Simulation summary

Within rVV10, In2AsPSe8 (space group P1) (remark: doubtful: the gap is so narrow that the bands may be inverted) is found to have a hole eff. mass (directional harmonic avg.) of 0.471 mₑ.